DFT results

Compound & Symmetry & Theory & Result \\
\hline
HfCo2 & Fd-3m & LDA & cell volume 300.4 Å³; number of formula units Z 8; volume per atom 12.52 Å³ \\
BaPtAlIn & Cm & PET-OMat-S (machine-learned potential) & cell volume (8 atoms) 218.8 Å³ \\